Pd4Cu5 [I4/mmm]; SG4; volume 12.9 Å³ per atom
Ga2GeS [I-42d]; evGW0 from r²SCAN; least direct gap by evGW0 1.60 eV
ordered GaP0.25Sb0.75 [R3m], Si on the Sb site (Si_Sb) (site 2 of 3), site fraction 1/12; GGA-PBEsol; substitution energy 0.43 eV
Ba2(BO3)Br [P-3m1], Br-on-O antisite defect (Br_O); r²SCAN with HSE06 band edges; zero phonon line (hole capture at charge 0) 2.85 eV; relaxation energy (hole capture at charge 0) 1.92 eV; mean phonon energy (hole capture at charge 0) 83 meV